DFT results

| Formula | Space group | Functional | Result |
|---|---|---|---|
| ordered Mg$_{0.625}$Cd$_{0.125}$Hg$_{0.25}$Se | Cm | HSE06 | density 4.790 g/cm³; ⟨d$_{NN}$⟩ 2.596 Å; lattice parameter a 27.87 Å; lattice parameter b 4.277 Å; c 7.398 Å; lattice angle β of the conventional cell 95.03 degrees |
| ordered Ba$_2$SeBr$_{0.5}$Cl$_{0.5}$ | P2/m | r2SCAN+rVV10 | Ba 5p electron count per atom (filled states) 5.9; barycentre of the filled part of the Ba 5p band referenced to the Fermi energy -14.95 eV; Se 4p electron count per atom (filled states) 5.4; barycentre of the filled part of the Se 4p band referenced to the Fermi energy -3.96 eV; Br 4p electron count per atom (filled states) 5.7; barycentre of the filled part of the Br 4p band referenced to the Fermi energy -6.39 eV |
| BaRhZnIn | R3m | r²SCAN | CIE 1976 lightness 82; CIE a* 2; b* 5; CIELAB chroma 6 |
| Ba2Pd3CuSn4 | P-4m2 | r²SCAN | electric field gradient V$_{zz}$ at Ba 2.56 ×10²¹ V/m²; EFG asymmetry parameter η at the Ba site 0.02; absolute value of eQV_zz/h at the barium nucleus 14.6 MHz; highest-frequency Ba NQR line 7.32 MHz; electric field gradient V$_{zz}$ at Cu 0.83 ×10²¹ V/m²; EFG asymmetry parameter η at the Cu site 0.00 |